Formula, Space group, Case, Method, Remark, Result
4H-carborundum, -, defect pair of a native C interstitial and a Mg atom occupying a Si lattice site, DFT-HSE06, Mg_Si–C_i(+2) can rearrange into a lower defect; Mg_Si–C_i can rearrange into a lower defect, "complex binding energy (energy released on pairing) for p-type limit, EF = Ev 2.36 eV"
Mg3CrTa3N8, "R-3m, #166", -, DFT-r2SCAN, -, average chromium spin moment with its induced spin polarisation included 3 Bohr magnetons
Zr2TiNiPd3As4, "Pm, #6", -, DFT-r2SCAN, -, atomic volume 17.3 Å^3/atom
SrAg2Sn2, "C2/m, #12", 119Sn Mössbauer spectrum, DFT-r2SCAN, -, "δIS (Sn, rel. to CaSnO3 or SnO2) 1.95 mm/s; ΔEQ(Sn) -0.62 mm/s; main component Vzz of the EFG tensor at Sn 7.44 ×10²¹ V/m²; tin electric field gradient (EFG) asymmetry parameter 0.02"
K2Ba(VO)2(P2O7)2, Cm, -, r2SCAN+U, -, crystallographic density Dx 3.08 g/cm³; E_compound − E_competing phases 41 meV/atom
NiRhCu2, P4mm, -, DFT-r2SCAN, -, main component Vzz of the EFG tensor at Ni -0.75 ×10²¹ V/m²; nickel electric field gradient (EFG) asymmetry parameter 0.00; unsigned quadrupole coupling constant (QCC) of Ni 2.96 MHz; highest pure quadrupole resonance frequency of nickel 1.48 MHz; main component Vzz of the EFG tensor at Rh -1.64 ×10²¹ V/m²; rhodium electric field gradient (EFG) asymmetry parameter 0.00
Hf2MnCoIr2Al2, "P-4m2, #115", -, DFT-r2SCAN, -, Hf magnetic moment -0.04 Bohr magnetons; Mn magnetic moment 3.64 Bohr magnetons; Co magnetic moment -1.62 Bohr magnetons
In6ReO12, "R-3, #148", at 300 K, DFT-r2SCAN, -, median free path of the heat carriers 13 nm; median vg (heat carriers) 2.7 km/s; τ_median of heat-conducting phonons 4.1 ps